Computed values

r2SCAN shifted to the HSE06 gap gives monoclinic Na<sub>2</sub>CS<sub>3</sub> (space group #15) a static refractive index n(0) of 2.00, an electronic dielectric constant of 4.01, a refractive index at a wavelength of 589 nm of 2.12, a Δn(λ → ∞) of 0.395, a birefringence Δn at 589 nm of 0.501 and a direct absorption edge (α = 1 μm⁻¹) of 2.82 eV.
r²SCAN predicts that monoclinic Ba<sub>2</sub>Ir<sub>2</sub>ZnSn<sub>3</sub> (space group #8) has a bulk modulus B<sub>0</sub> of 61 GPa.
r2SCAN+U predicts that monoclinic Sr<sub>8</sub>Mg<sub>3</sub>FeMo<sub>4</sub>O<sub>24</sub> (space group #12) has an E<sub>f</sub> of -2.79 eV per atom.
HSE06 predicts that FrSb2S4 (space group P-1) has a computed E<sub>g</sub>^dir of 2.33 eV, a computed SOC-corrected band gap of 1.95 eV and a computed min. direct gap (incl. SOC) of 2.32 eV.
r²SCAN predicts that orthorhombic Mg<sub>2</sub>Ag<sub>3</sub>Ga<sub>3</sub> (space group #47) has a ħω_p of 7.74 eV, a root-mean-square Fermi velocity of 11.5 ×10⁵ m/s, a bulk resistivity × electron mean free path of 9.86 ×10⁻¹⁶ Ω m², a minimum plasma frequency of 7.34 eV, a maximum plasma energy ħω_p of 8.13 eV and a ρ × λ (best axis) of 9.09 ×10⁻¹⁶ Ω m².
r²SCAN predicts that tetragonal La<sub>2</sub>O<sub>2</sub>Te (space group #139) has a vib. free energy (50 K) of 39 meV/atom, a vib. free energy (100 K) of 35 meV/atom, a vib. free energy (200 K) of 17 meV/atom, a vib. free energy (298 K) of -11 meV/atom, a vib. free energy (600 K) of -137 meV/atom and a vib. free energy (1000 K) of -364 meV/atom.
GGA-PBEsol gives rhombohedral InF<sub>3</sub> (space group #167) ((0001)-plane biaxial strain: +0.75%) a calculated density of 4.702 g/cc, a mean nearest-neighbour (NN) spacing of 2.084 angstrom, a distance from indium to the closest atom in its first coordination shell of 2.084 angstrom, a distance from In to its farthest first-shell neighbor of 2.084 angstrom and a strain along the (0001) plane normal of -0.479 %. In experiments on unstrained InF3 (hexagonal, R-3c), the density is 4.39 g/cm³ (298 K).
HSE06 predicts that cubic V<sub>3</sub>PtN (space group #221) (remark: without LO-TO splitting) has a maximum zone-center phonon frequency (no LO-TO splitting) of 740 cm-1.
PBE0 gives α-Mg<sub>2</sub>SiO<sub>4</sub> a computed bandgap energy of 7.44 eV. Measurements on it find an optical gap of 7.5 eV (forsterite, single crystal, onset of absorption, possibly excitonic, band gap may be higher, optical transmission).
r²SCAN gives tetragonal Ta<sub>9</sub>VO<sub>25</sub> (space group #82) an elastic stiffness constant C<sub>11</sub> of 316 GPa, an elastic stiffness constant C<sub>12</sub> of 95.7 GPa, an elastic stiffness constant C<sub>13</sub> of 123 GPa, an elastic stiffness constant C<sub>33</sub> of 369 GPa, an elastic stiffness constant C<sub>44</sub> of 55.4 GPa and an elastic stiffness constant C<sub>66</sub> of 135 GPa.
MACE-MPA-0 (machine-learned potential) predicts that tetragonal Hf<sub>2</sub>CrCd (space group #123) has an elastic stiffness constant C<sub>44</sub> of 51.95 GPa, a highest phonon frequency at q = 0 for the cell used in the calculation of 199.8 cm-1, a Poisson's ratio (Hill) of 0.304, an aggregate compressional wave velocity V<sub>P</sub> of 3.520 km/s, a polycrystalline transverse sound velocity of 1.869 km/s and a Debye temperature from elastic constants of 232.4 K.
r2SCAN shifted to the HSE06 gap gives tetragonal Na<sub>3</sub>AmF<sub>8</sub> (space group #139) a computed absorption onset energy minus bandgap of 0.87 eV, a direct absorption edge (α = 10 μm⁻¹) of 3.39 eV, a linear absorption coefficient (direct transitions, 589 nm) of 0.00 per μm and a theoretical maximum power conversion efficiency of a 0.5 μm thick solar cell from direct absorption of 6.0 %.